First-principles data

Task: estimate the DFT (r2SCAN) result for tetragonal ScHfTaO6 in P42nm.
Answer: largest phonon frequency in the Brillouin zone 836 1/cm, average phonon frequency 365 1/cm, Debye characteristic temperature from the first moment of the phonon spectrum 699 K, largest gap in the phonon spectrum 31 1/cm, zero-point energy correction 67.8 meV/atom and specific heat cv at 298 K 0.340 J g⁻¹ K⁻¹

Q: What does r²SCAN+rVV10 give for C2H4LiNaO5 in P-1?
A: The largest phonon frequency in the Brillouin zone is 3616 1/cm, the zone-center wavenumber νLO of the highest longitudinal mode is 3616 1/cm, the average phonon frequency is 862 1/cm, the Debye characteristic temperature from the first moment of the phonon spectrum is 1654 K, the largest gap in the phonon spectrum is 1190 1/cm and the zero-point energy correction is 160.3 meV/atom.

Task: estimate the r²SCAN+rVV10 result for cubic Rb2SnCl6 in Fm-3m.
Answer: largest phonon frequency in the Brillouin zone 338 1/cm, zone-center wavenumber νLO of the highest longitudinal mode 334 1/cm, average phonon frequency 141 1/cm, Debye characteristic temperature from the first moment of the phonon spectrum 271 K, largest gap in the phonon spectrum 59 1/cm and zero-point energy correction 26.3 meV/atom

Q: What does r²SCAN+rVV10 give for tetragonal CaGaAlSe4 in P4/nbm?
A: The largest phonon frequency in the Brillouin zone is 422 1/cm, the zone-center wavenumber νLO of the highest longitudinal mode is 422 1/cm, the average phonon frequency is 171 1/cm, the Debye characteristic temperature from the first moment of the phonon spectrum is 327 K, the largest gap in the phonon spectrum is 32 1/cm and the zero-point energy correction is 31.7 meV/atom.

Task: estimate the DFT (r2SCAN) result for monoclinic LuCu2O4 in C2/c.
Answer: largest phonon frequency in the Brillouin zone 665 1/cm, zone-center wavenumber νLO of the highest longitudinal mode 663 1/cm, average phonon frequency 349 1/cm, Debye characteristic temperature from the first moment of the phonon spectrum 670 K, largest gap in the phonon spectrum 0 1/cm and zero-point energy correction 65.0 meV/atom

Task: estimate the r²SCAN+U result for tetragonal VSiO(PO4)2 in P4/ncc.
Answer: largest phonon frequency in the Brillouin zone 1332 1/cm, zone-center wavenumber νLO of the highest longitudinal mode 1332 1/cm, average phonon frequency 543 1/cm, Debye characteristic temperature from the first moment of the phonon spectrum 1042 K, largest gap in the phonon spectrum 138 1/cm and zero-point energy correction 101.0 meV/atom

Q: What does DFT (r2SCAN) give for monoclinic BaBe(PO4)F in Cc?
A: The largest phonon frequency in the Brillouin zone is 1155 1/cm, the zone-center wavenumber νLO of the highest longitudinal mode is 1155 1/cm, the average phonon frequency is 478 1/cm, the Debye characteristic temperature from the first moment of the phonon spectrum is 918 K, the largest gap in the phonon spectrum is 157 1/cm and the zero-point energy correction is 89.0 meV/atom.

Q: What does r²SCAN+U give for rhombohedral Na3Co(NO2)6 in R-3?
A: The largest phonon frequency in the Brillouin zone is 1545 1/cm, the zone-center wavenumber νLO of the highest longitudinal mode is 1545 1/cm, the average phonon frequency is 517 1/cm, the Debye characteristic temperature from the first moment of the phonon spectrum is 992 K, the largest gap in the phonon spectrum is 476 1/cm and the zero-point energy correction is 96.1 meV/atom.

Task: estimate the r²SCAN+rVV10 result for tetragonal CaLa2Te4 in I-42d.
Answer: largest phonon frequency in the Brillouin zone 190 1/cm, zone-center wavenumber νLO of the highest longitudinal mode 190 1/cm, average phonon frequency 102 1/cm, Debye characteristic temperature from the first moment of the phonon spectrum 195 K, largest gap in the phonon spectrum 0 1/cm and zero-point energy correction 18.9 meV/atom

Q: What does DFT (r2SCAN) give for Tb2Co2I in P63/mmc?
A: The largest phonon frequency in the Brillouin zone is 286 1/cm, the average phonon frequency is 123 1/cm, the Debye characteristic temperature from the first moment of the phonon spectrum is 235 K, the largest gap in the phonon spectrum is 0 1/cm, the zero-point energy correction is 22.8 meV/atom and the specific heat cv at 298 K is 0.214 J g⁻¹ K⁻¹.

Q: What does DFT (r2SCAN) give for orthorhombic BaPd in Cmcm (remark: may be too low, without LO-TO splitting)?
A: The largest phonon frequency in the Brillouin zone is 121 1/cm.

Task: estimate the DFT (r2SCAN) result for rhombohedral KLuS2 in R-3m.
Answer: largest phonon frequency in the Brillouin zone 303 1/cm, zone-center wavenumber νLO of the highest longitudinal mode 303 1/cm, average phonon frequency 173 1/cm, Debye characteristic temperature from the first moment of the phonon spectrum 331 K, largest gap in the phonon spectrum 0 1/cm and zero-point energy correction 32.1 meV/atom

Q: What does r²SCAN+rVV10 give for orthorhombic Ca2MgSb2 in Cmc21?
A: The largest phonon frequency in the Brillouin zone is 298 1/cm, the zone-center wavenumber νLO of the highest longitudinal mode is 290 1/cm, the average phonon frequency is 147 1/cm, the Debye characteristic temperature from the first moment of the phonon spectrum is 281 K, the largest gap in the phonon spectrum is 14 1/cm and the zero-point energy correction is 27.3 meV/atom.

Q: What does r²SCAN+rVV10 give for monoclinic CsSnCl3 in P21/c?
A: The largest phonon frequency in the Brillouin zone is 287 1/cm, the zone-center wavenumber νLO of the highest longitudinal mode is 287 1/cm, the average phonon frequency is 111 1/cm, the Debye characteristic temperature from the first moment of the phonon spectrum is 214 K, the largest gap in the phonon spectrum is 0 1/cm and the zero-point energy correction is 20.7 meV/atom.

Task: estimate the r²SCAN+rVV10 result for orthorhombic MnGaSn2S5 in Cmc21 (remark: may be too low, without LO-TO splitting).
Answer: largest phonon frequency in the Brillouin zone 382 1/cm

Q: What does r²SCAN+rVV10 give for orthorhombic Sr2CaAs2 in Ibam?
A: The largest phonon frequency in the Brillouin zone is 286 1/cm, the average phonon frequency is 129 1/cm, the Debye characteristic temperature from the first moment of the phonon spectrum is 247 K, the largest gap in the phonon spectrum is 0 1/cm, the zero-point energy correction is 23.9 meV/atom and the specific heat cv at 298 K is 0.329 J g⁻¹ K⁻¹.

Q: What does DFT (r2SCAN) give for orthorhombic Pb2OClF in Cmme?
A: The largest phonon frequency in the Brillouin zone is 472 1/cm, the zone-center wavenumber νLO of the highest longitudinal mode is 463 1/cm, the average phonon frequency is 167 1/cm, the Debye characteristic temperature from the first moment of the phonon spectrum is 320 K, the largest gap in the phonon spectrum is 0 1/cm and the zero-point energy correction is 31.0 meV/atom.

Task: estimate the r²SCAN+rVV10 result for tetragonal S2O5F2 in P-421c.
Answer: largest phonon frequency in the Brillouin zone 1530 1/cm and zone-center wavenumber νLO of the highest longitudinal mode 1530 1/cm

Task: estimate the DFT (r2SCAN) result for LaCdSbO in P4/nmm.
Answer: largest phonon frequency in the Brillouin zone 470 1/cm, zone-center wavenumber νLO of the highest longitudinal mode 470 1/cm, average phonon frequency 159 1/cm, Debye characteristic temperature from the first moment of the phonon spectrum 304 K, largest gap in the phonon spectrum 47 1/cm and zero-point energy correction 29.5 meV/atom

Task: estimate the DFT (r2SCAN) result for cubic Ba4Sb6O19 in I23.
Answer: largest phonon frequency in the Brillouin zone 772 1/cm, average phonon frequency 358 1/cm, Debye characteristic temperature from the first moment of the phonon spectrum 687 K, largest gap in the phonon spectrum 40 1/cm, zero-point energy correction 66.6 meV/atom and specific heat cv at 298 K 0.348 J g⁻¹ K⁻¹

Q: What does r²SCAN+rVV10 give for orthorhombic Ba2La2Se5 in Cmce?
A: The largest phonon frequency in the Brillouin zone is 212 1/cm, the zone-center wavenumber νLO of the highest longitudinal mode is 212 1/cm, the average phonon frequency is 111 1/cm, the Debye characteristic temperature from the first moment of the phonon spectrum is 213 K, the largest gap in the phonon spectrum is 0 1/cm and the zero-point energy correction is 20.7 meV/atom.

Task: estimate the r²SCAN+rVV10 result for monoclinic C2H6N4NaO4P in C2/c.
Answer: largest phonon frequency in the Brillouin zone 3562 1/cm, zone-center wavenumber νLO of the highest longitudinal mode 3562 1/cm, average phonon frequency 992 1/cm, Debye characteristic temperature from the first moment of the phonon spectrum 1903 K, largest gap in the phonon spectrum 1694 1/cm and zero-point energy correction 184.5 meV/atom

Q: What does r²SCAN+rVV10 give for Mo3Te4S2 in P3m1 (remark: has imaginary modes; may be too low, without LO-TO splitting)?
A: The largest phonon frequency in the Brillouin zone is 425 1/cm.

Q: What does DFT (r2SCAN) give for tetragonal Ir2TiAl in I4/mmm?
A: The largest phonon frequency in the Brillouin zone is 404 1/cm, the average phonon frequency is 200 1/cm, the Debye characteristic temperature from the first moment of the phonon spectrum is 383 K, the largest gap in the phonon spectrum is 21 1/cm, the zero-point energy correction is 37.1 meV/atom and the specific heat cv at 298 K is 0.198 J g⁻¹ K⁻¹.